r2SCAN meta-GGA predicts that SrCaMg2In2 in P-3m1 has a DOS at the Fermi level of 0.42 per eV per atom. r2SCAN meta-GGA gives CuMg14AlO16 in Pmmm (at 600 K) a lattice thermal conductivity along the a axis of 7.6 W m-1 K-1, a lattice thermal conductivity along the b axis of 4.9 W m-1 K-1 and a lattice thermal conductivity κl in the c direction of 5.3 W m-1 K-1.